1. Sc2MnIn (P4/mmm, tetragonal): r2SCAN closest Sc–Mn contact distance 2.93 angstrom, closest Sc–In contact distance 3.09 angstrom
2. Cd5Ga2Se8 (I-4m2, tetragonal): r2SCAN+rVV10 electron DOS effective mass 0.13 m0, effective density of states in the conduction band at room temperature 1.2e+18 cm⁻³, energy of the next conduction band above the lowest one 0.50 eV, effective mass of a hole (m*h) 0.92 m0, density-of-states mass md* for holes 2.2 m0, effective density of states for holes at room temperature 7.9e+19 cm⁻³
3. Y5IrZn4 (P4/mmm, tetragonal): r2SCAN computed electronic band gap Eg with SOC included 0.00 eV
4. RbScGeS4 (P21/m, monoclinic): r2SCAN+rVV10 b-axis electron effective mass 0.55 m0, conduction-band effective mass at 3° from the a axis 1.3 m0, me* (3° from c*) 22 m0
5. GaAs/Ta0.6Hf0.4O2.3 interface: r2SCAN with hybrid band edges (remark: a learned potential made the glass; this method failed its lab check) conduction band offset (barrier for electrons) 1.316 eV, valence band offset (barrier for holes) 3.085 eV
6. Tl3BO3 (P63/m, hexagonal): PBEsol low-frequency dielectric constant 14.0
7. CsCeVS4 (P21/m, monoclinic): r2SCAN+rVV10 energy above the convex hull 69 meV/atom, cohesive energy 4.86 eV/atom, calculated density 3.80 g/cm³
8. Mn3B4 (Immm, orthorhombic): r2SCAN C_abs/V of a small sphere in water (400–700 nm) 16 μm²/μm³, C_abs/V of a small sphere in water (700–1350 nm) 5.5 μm²/μm³